Hf2NbGeO8 (space group C2/m); GGA-PBE; unit cell volume 259.0 Å³; number of formula units Z 2; volume per atom 10.79 Å³
cesium cadmium chloride (space group R-3m, rhombohedral); SevenNet-0 (machine-learned potential); unit cell volume (hexagonal axes, Z = 9) 1441 Å³